compound	symmetry	method	result
Rb2In2(Te4O10)(TeO3)2	P-1	r2SCAN	nearest neighbours (Te–O) 1.87 Å; nearest neighbours (In–O) 2.15 Å; nearest neighbours (Rb–O) 2.84 Å
Li7Nb12O24	P-1	r2SCAN	nearest neighbours (Nb–O) 2.05 Å; nearest neighbours (Li–O) 2.11 Å
La4ZnSi3	Pmm2	r2SCAN	nearest neighbours (Si–Si) 2.52 Å; nearest neighbours (Zn–Si) 2.52 Å; nearest neighbours (La–Si) 3.17 Å; nearest neighbours (La–Zn) 3.19 Å
K3Au3Cl8	C2/c	r2SCAN+rVV10	nearest neighbours (Au–Cl) 2.30 Å; nearest neighbours (K–Cl) 3.13 Å